Formula	Space group	Functional	Weiss constant θ [K]
BaCo$_{2}$(PO$_{4}$)$_{2}$	R$\bar{3}$, No. 148	r2SCAN+U	33